Pd2PuO6 [No. 162] by r2SCAN => magnitude of the spin contribution to the plutonium magnetic moment in the presence of SOC 3.31 Bohr magnetons